DFT results

Formula & Symmetry & System & Method & Remark & Result \\
\hline
KNi2P2 & C2/m & - & r²SCAN & - & magnitude of C$_{Q}$(Ni) 11.9 MHz; highest NQR transition frequency for Ni 6.85 MHz; main component V$_{zz}$ of the EFG tensor at P 5.88 ×10²¹ V/m²; phosphorus electric field gradient (EFG) asymmetry parameter 0.17 \\
Ba$_{2}$ZnSb$_{2}$ & #36 & - & r²SCAN+rVV10 shifted to the HSE06 gap & - & RI (long-wavelength limit) 3.30; clamped-ion dielectric permittivity ε(∞) 10.9; n(589 nm) 4.14; zero-frequency electronic birefringence Δn(0) 0.056; birefringence (λ = 589 nm) 0.233; direct absorption edge (α = 1 μm⁻¹) 1.06 eV \\
SrCa$_{2}$Zn$_{2}$In$_{2}$ & #166 & - & r²SCAN & - & main component V$_{zz}$ of the EFG tensor at Sr -1.37 ×10²¹ V/m²; strontium electric field gradient (EFG) asymmetry parameter 0.00; magnitude of C$_{Q}$(Sr) 10.1 MHz; highest NQR transition frequency for Sr 1.68 MHz; main component V$_{zz}$ of the EFG tensor at Ca 1.13 ×10²¹ V/m²; calcium electric field gradient (EFG) asymmetry parameter 0.00 \\
CaTi$_{2}$O$_{2}$(PO$_{4}$)$_{2}$ & #43 & - & r²SCAN & - & effective mass of electrons 3.60 m_0 \\
BaCaPdZn & #160 & - & r²SCAN+rVV10 & - & shear modulus 9.0 GPa; Young's modulus of elasticity 24.2 GPa; Poisson ratio 0.34; density 4.48 g cm⁻³; inverse volume compressibility 23.5 GPa; A$_{U}$ 1.6 \\
BaAgIn$_{4}$ & #63 & - & r²SCAN & - & bulk modulus B 44 GPa \\
Na$_{3}$SbO$_{3}$ & #217 & N$_\text{O}$ defect, Δμ at the growth limit of lowest defect ΔH$_{f}$ & r²SCAN with HSE06 band edges & further charges may be stable & defect formation energy at the valence band maximum (q = 0) 2.70 eV; defect formation energy at the valence band maximum (q = -1) 4.61 eV \\
Na$_{2}$Fe(CO$_{3}$)(SO$_{4}$) & #11 & - & r²SCAN+U & - & conduction-band density-of-states effective mass 21 m_0; 300 K effective density of conduction-band states N$_{C}$ 2.4e+21 per cm³; separation between the lowest conduction band and the next one of the same spin 0.00 eV; hole density-of-states effective mass 20 m_0; valence-band effective DOS at 300 K 2.2e+21 per cm³; spacing between the uppermost valence band and the next one of like spin 0.04 eV \\
Ge$_{0.333}$Si$_{2.667}$N$_{4}$ & #176 & random-alloy phase & HSE & - & theoretical energy band gap 5.63 eV \\
Cu2GeO5 & P21/m & - & r²SCAN & - & enthalpy of formation -0.93 eV/atom \\
C$_{36}$H$_{28}$N$_{2}$NiO$_{2}$ & #2 & - & HSE & - & theoretical minimum vertical gap between the valence and conduction bands 2.68 eV; theoretical energy gap including spin-orbit interaction 2.66 eV \\
Y3Ag4InS8 & R-3m & - & HSE & - & theoretical energy band gap 0.65 eV \\